Cu2MnTiS4 in I-42m by DFT-r2SCAN → mean spins with what they induce (Mn) 5 μB
AgPd(SO4)2 in C2/m by DFT-r2SCAN → mean spins with what they induce (Pd) 1 μB
ZnIrF6 in P-31c by DFT-r2SCAN → mean spins with what they induce (Ir) 1 μB
MgCoIrGa in F-43m by DFT-r2SCAN → mean spins with what they induce (Co) 0.97 μB